HSE06 hybrid DFT run on rubidium barium manganese chloride (RbBa₂MnCl₈) (P1̄) finished: max abs(m) in Mn atomic spheres = 3.75 Bohr magnetons
HSE06 hybrid DFT run on silver hafnium fluoride (Ag₄HfF₁₀) (I4/m) finished: max abs(m) in Ag atomic spheres = 0.35 Bohr magnetons, max abs(m) in F atomic spheres = 0.19 Bohr magnetons
HSE06 hybrid DFT run on WP₄O₁₂ (C2/c) finished: max abs(m) in W atomic spheres = 0.91 Bohr magnetons
HSE06 hybrid DFT run on radium gadolinium cobalt oxide (RaGd₂CoO₅) (Immm) finished: max abs(m) in Gd atomic spheres = 6.88 Bohr magnetons, max abs(m) in Co atomic spheres = 2.49 Bohr magnetons